With r2SCAN, we obtain for rock-salt YN [Fm-3m] a ⟨ε_static⟩ of 64.0, an average polar phonon energy of 69 meV and a mean energy of the phonon modes ⟨Eph⟩ of 37 meV.